We ran r²SCAN on hexagonal hafnium tantalum nitride HfTaN₂ [P6₃/mmc] and found that its unit cell volume (8 atoms) is 88.40 Å³ and its volume per atom is 11.05 Å³.

We ran PET-MAD-S 1.6 (machine-learned potential) on tetragonal SrAuSeF [P4/nmm] and found that its unit cell volume is 161.7 Å³, its number of atoms in the cell is 8 and its volume per atom is 20.21 Å³.